DFT results

Q: What does PET-OMAD-S (machine-learned potential) give for In4Sb2SeSn (C2)?
A: The cell volume per atom is 33.5 Å3/atom.

Q: What does r2SCAN meta-GGA give for ThPtGa (P-62m)?
A: The superconducting critical temperature T_c at μ* = 0.10 is 0.12 K and the superconducting critical temperature T_c at μ* = 0.16 is 0.00 K.

Q: What does r2SCAN meta-GGA give for Cu4Rh2Sr (I4/mmm)?
A: The L* is 79, the colour parameter a* is 1, the b* coordinate in CIELAB colour space is 2 and the colour coordinate C* (CIELAB) is 2.

Task: estimate the r2SCAN meta-GGA result for ordered ZnSe0.5S0.5 (P-4m2).
Answer: total (electronic + ionic) dielectric constant 9.0

Q: What does TASK give for the Al2As3Ga(100) surface (Pmn21) (4.0 Å film)?
A: The surface ionization potential (IP) is 5.85 eV.

Task: estimate the r2SCAN meta-GGA result for a Ni3Ir/Al2O3 gate stack (remark: a learned potential made the glass).
Answer: vacuum work function of the electrode cleaved from the insulator 4.42 eV and unrelaxed W_sep 1.65 J m-2

Task: estimate the r2SCAN meta-GGA result for Au5La8Ru (I-4).
Answer: average Bader charge of La 1.30 e, average Bader charge of Ru -1.92 e and average Bader charge of Au -1.69 e

Q: What does HSE06 + SOC give for conduction electrons in S4Sc2Zn thiospinel?
A: The S (300 K, doping 1e+18 cm⁻³) is -344 μV/K, the S (300 K, doping 1e+19 cm⁻³) is -160 μV/K and the S (300 K, doping 1e+20 cm⁻³) is -46 μV/K.

Q: What does r2SCAN meta-GGA give for Fe2Ga9Y3 (Immm)?
A: The cell volume per atom is 17.6 Å3/atom.

Q: What does r²SCAN with hybrid band edges give for the interface between Be0.9Ti0.1O0.94N0.1 and GaN (remark: a learned potential made the glass; this method failed a lab check: barrier for electrons)?
A: The ΔE_c (Be0.9Ti0.1O0.94N0.1 relative to GaN) is 1.799 eV.

Task: estimate the r2SCAN meta-GGA result for the Ge2MgY2(100) surface (P4/mbm) (terminated by Mg over Ge and, on the other side, terminated by Ge over Y).
Answer: mean surface energy γ 1.26 J m-2 and mean direction-averaged surface stress (tensile positive) 0.7 N/m

Task: estimate the r²SCAN+U and PBEsol+U result for MnO4Sr2 (I4/mmm).
Answer: largest ω_LO among the polar modes 686 cm-1

Q: What does r2SCAN meta-GGA give for CaCo3Si6Sr2 (C2/m)?
A: The θ_D^el is 468.7 K.

Q: What does DFT (PBEsol) give for a neutral tungsten-site vacancy (V_W) (next to 6 Ta and 2 W) in Ta2W3 (R-3m) (35-atom cell)?
A: The electronic DOS in a window of about ±0.4 eV centered on the Fermi energy is 0.545 states/eV per atom.

Task: estimate the r2SCAN meta-GGA result for Si3Ti3V2 (P63/mcm).
Answer: nearest-neighbour V–V distance 2.46 Å and shortest Ti–Si distance 2.55 Å

Q: What does r2SCAN meta-GGA give for recoil-free γ-ray resonance absorption by neptunium-237 in Na2NpS4Sn (P2/m)?
A: The Np isomer shift relative to NpAl2 is -1 mm/s.

Q: What does r2SCAN meta-GGA give for BiDyRh (P-62m)?
A: The absorption cross section per unit volume of a small sphere in water from 400 to 700 nm is 11 μm²/μm³ and the absorption cross section per unit volume of a small sphere in water from 700 to 1350 nm is 4.5 μm²/μm³.

Task: estimate the HSE06 + SOC result for conduction electrons in BiCuOTe (bismuth copper oxytelluride) (P4/nmm).
Answer: (S²σ/τ)_max at room temperature 13 ×10¹⁰ W/(m K² s), (S²σ/τ)_max at T = 600 K 39 ×10¹⁰ W/(m K² s) and (S²σ/τ)_max at T = 900 K 66 ×10¹⁰ W/(m K² s)

Q: What does HSE06 + SOC give for p-type carriers in laurionite-type lead hydroxybromide?
A: The S (600 K, doping 1e+18 cm⁻³) is 716 μV/K, the S (600 K, doping 1e+19 cm⁻³) is 517 μV/K, the S (600 K, doping 1e+20 cm⁻³) is 320 μV/K and the S (600 K, doping 1e+21 cm⁻³) is 136 μV/K.

Q: What does r²SCAN+rVV10 give for Al2Mg2SSe4 (P-3m1)?
A: The E_hull is 29 meV/atom, the atomization energy per atom is 4.02 eV per atom and the crystal density is 3.70 g/cm^3.

Q: What does r2SCAN meta-GGA give for Li5O5Pa (C2/m)?
A: The E_hull is 19 meV/atom, the atomization energy per atom is 5.22 eV per atom, the crystal density is 4.54 g/cm^3 and the formation energy per atom including spin-orbit coupling is -2.643 eV per atom.

Q: What does r2SCAN meta-GGA give for In3AlF6 (Immm)?
A: The E_form is -2.59 eV per atom.

Task: estimate the r2SCAN meta-GGA result for Ag6Ca2La (P6/mmm).
Answer: absorption cross section per unit volume of a small sphere in water from 400 to 700 nm 35 μm²/μm³ and absorption cross section per unit volume of a small sphere in water from 700 to 1350 nm 5.6 μm²/μm³

Task: estimate the r2SCAN meta-GGA result for La2Fe3Al9 (C2/c).
Answer: La-site V_zz 2.64 ×10²¹ V/m², η of the EFG at La 0.93, absolute value of the nuclear quadrupole coupling constant of lanthanum 13.2 MHz and frequency of the uppermost La NQR line 2.56 MHz